With r2SCAN, we obtain for Ca4Y3Ir3 (Im-3m) a unit cell volume (40 atoms) of 1044 Å³ and a volume per atom of 26.09 Å³.

Calculations on Co$_5$Zn$_3$ (Cmmm, #65) with PBEsol yield a unit cell volume of 180.2 Å³ and a number of atoms in the cell of 16.